Calculated properties

According to PBEsol+D3(BJ), In3Al4P7 (R3m, No. 160) has a volume of the conventional unit cell (hexagonal axes) of 931.4 Å³ and a number of atoms in the cell of 42.
According to rVV10, SnGeO3 (R-3, No. 148) has a volume of the conventional unit cell (hexagonal axes, Z = 6) of 459.0 Å³.
At the PET-OMat-S (machine-learned potential) level, Ti2RuNi2Pt5 (P4/mmm, No. 123) shows a volume of the conventional unit cell of 144.2 Å³, a number of atoms in the cell of 10 and a volume per atom of 14.42 Å³.
At the r2SCAN+rVV10 level, KCu2VS4 (Ama2, No. 40) shows a volume of the conventional unit cell of 685.4 Å³ and a number of formula units Z of 4.
At the PBE level, ordered K0.25Li0.75I (Pm-3m, No. 221) shows a volume of the conventional unit cell (8 atoms) of 266.5 Å³.
At the r2SCAN level, Ta3Ru2CN4 (P3m1, No. 156) shows a volume of the conventional unit cell of 107.0 Å³ and a number of formula units Z of 1.
According to SCAN+rVV10, Be2Hf (P6/mmm, No. 191) has a volume of the conventional unit cell (3 atoms) of 38.50 Å³ and a volume per atom of 12.83 Å³.
At the r2SCAN level, cubic BAs (F-43m, No. 216) shows a volume of the conventional unit cell of 109.4 Å³ and a number of atoms in the cell of 8.